Computed values

quadruple perovskite NaCu$_{3}$Ru$_{4}$O$_{12}$ by r²SCAN → mean vibrational wavenumber of the Na sublattice 158 cm^-1, mean vibrational wavenumber of the Cu sublattice 240 cm^-1, mean vibrational wavenumber of the Ru sublattice 245 cm^-1, mean vibrational wavenumber of the O sublattice 445 cm^-1
BeSe (#129), uniaxial strain ε = -0.5% along [100] by DFT-LDA → softest optical mode frequency at q = 0 (negative if unstable) 131.5 cm^-1
Ca$_{2}$ZnSb$_{2}$ (#62) by r2SCAN+rVV10 → principal EFG component V$_{zz}$ at the Zn site 2.16 ×10²¹ V/m², Zn quadrupolar asymmetry parameter η$_{Q}$ 0.59, Zn quadrupolar coupling constant C$_{Q}$ (absolute value) 6.36 MHz, highest-frequency Zn NQR line 1.80 MHz
LaY2Al3 (P4/mmm) by r²SCAN → width of the hyperbolic region 0.06 eV, average imaginary part of the interband relative permittivity (800–2500 nm) 31
Si$_{4}$GeSn$_{3}$ (#8), uniaxial strain ε = -2% along [100] by GGA-PBEsol → softest optical mode frequency at q = 0 (negative if unstable) 48.43 cm^-1
GaAs (F-43m), Mo migration by the interstitial mechanism, zinc-blende, charge +2, unpaired electrons: 2 by HSE (remark: If the spin changes on the way, to 4 unpaired electrons, the barrier in r2SCAN could be as low as 1.17 eV; If the spin changes on the way, to 4 unpaired electrons, the barrier in HSE06 could be as low as 1.20 eV) → three-dimensional migration energy 1.53 eV
BaMgRu2O8 (P-3) by r²SCAN → stiffness coefficient c$_{11}$ 42.8 GPa, stiffness coefficient c$_{12}$ -0.3 GPa, stiffness coefficient c$_{13}$ 20.3 GPa, stiffness coefficient c$_{33}$ 75.9 GPa, stiffness coefficient c$_{44}$ 28.0 GPa, stiffness coefficient c$_{14}$ 3.6 GPa
MgO(100) [Fm$\bar{3}$m] deposited on FeCo(110) [Pm$\bar{3}$m] by r2SCAN+rVV10 (remark: an idealized interface; this method failed its lab check) → relaxed-ion A/C of the interface -1.7 m²/F, static EOT adder with relaxed ions -0.6 angstrom
TiRhPtGa (#119) by r²SCAN → incompressibility 217 GPa
C2/c ZnSiO3(110) on P63mc ZnO(10-10) by r2SCAN+rVV10 → interfacial work of separation 1.22 J/m2, shortest film–substrate distance 1.91 angstrom, interface dipole Δ 0.559 eV
L12 ZrRh3 (Pm-3m), +2.4% biaxial strain in the (111) plane by r²SCAN → softest optical mode frequency at q = 0 (negative if unstable) 130.9 cm^-1
SrAg2PbGe (Imm2) by r²SCAN (remark: without LO-TO splitting) → ω$_{max}$(Γ) 200 cm^-1